AlGaTeS in #156 / r2SCAN+D3(BJ) / unit-cell volume (4 atoms): 104.1 Å³
Mg<sub>3</sub>O<sub>2</sub>Se in #9 / PBE0 / unit-cell volume (Z = 4): 369.0 Å³
AuV<sub>5</sub> in #65 / DFT (r2SCAN) / unit-cell volume (12 atoms): 168.7 Å³
scandium dioxide in #2 / PET-MAD-S 1.6 (machine-learned potential) / unit-cell volume: 98.67 Å³ / number of atoms in the cell: 9
KTl2Mn2F7 in I4/mmm / PBE+U / unit-cell volume (Z = 2): 412.3 Å³ / volume per atom: 17.18 Å³
In2GaAl2As5 in R3m / PET-OMAD-S (machine-learned potential) / unit-cell volume (hexagonal axes): 748.8 Å³ / number of formula units Z: 3 / volume per atom: 24.96 Å³
Sc<sub>3</sub>NSe<sub>3</sub> in #62 / hybrid DFT (HSE06) / unit-cell volume: 555.8 Å³ / number of atoms in the cell: 28
Hf3TaMn4 in P4/mmm / DFT (PBEsol) / unit-cell volume: 118.6 Å³ / number of formula units Z: 1 / volume per atom: 14.83 Å³
carbon tetraiodide in #121 / rev-vdW-DF2 / unit-cell volume: 366.5 Å³ / number of formula units Z: 2
wolframite-type scandium tantalate / DFT (PBEsol) / unit-cell volume: 138.5 Å³ / number of atoms in the cell: 12
L10 PtPd in P4/mmm / PET-OMAD-S (machine-learned potential) / unit-cell volume (2 atoms): 29.42 Å³
Sn<sub>2</sub>SrRb<sub>2</sub>S<sub>4</sub> in #12 / PET-OMAD-S (machine-learned potential) / unit-cell volume: 530.5 Å³ / number of atoms in the cell: 18
Ni<sub>3</sub>Pt<sub>4</sub>Co<sub>2</sub>Fe<sub>3</sub> in #10 / DFT (PBEsol) / unit-cell volume: 148.5 Å³ / number of atoms in the cell: 12
sodium trihydrogen selenite in #14 / MS2 / unit-cell volume (24 atoms): 294.0 Å³ / volume per atom: 12.25 Å³
dicobalt boride in #140 / r2SCAN+D4 / unit-cell volume (12 atoms): 102.2 Å³ / volume per atom: 8.520 Å³
CrV<sub>2</sub>As<sub>4</sub> in #12 / DFT (r2SCAN) / unit-cell volume (14 atoms): 243.2 Å³
Ni<sub>3</sub>RuY<sub>4</sub> in #123 / r2SCAN+rVV10 / unit-cell volume: 152.0 Å³ / number of formula units Z: 1 / volume per atom: 19.00 Å³
Mo in Im-3m / DFT (r2SCAN) / unit-cell volume (2 atoms): 31.38 Å³
iron(III) iodate in #173 / DFT (r2SCAN) / unit-cell volume: 391.3 Å³ / number of atoms in the cell: 26
Be<sub>2</sub>MoC<sub>2</sub> in #164 / r2SCAN+rVV10 / unit-cell volume (Z = 1): 40.85 Å³
Mo2InGaO6 in Pm / DFT (PBEsol) / unit-cell volume (10 atoms): 129.2 Å³
TiWSe<sub>2</sub>Te<sub>2</sub> in #156 / rev-vdW-DF2 / unit-cell volume: 141.8 Å³ / number of atoms in the cell: 6
ScHfAu4Si2 in Amm2 / r2SCAN+rVV10 / unit-cell volume (Z = 2): 275.8 Å³
V<sub>10</sub>Ta<sub>3</sub>S<sub>25</sub> in #164 / DFT (r2SCAN) / unit-cell volume (Z = 2): 1452 Å³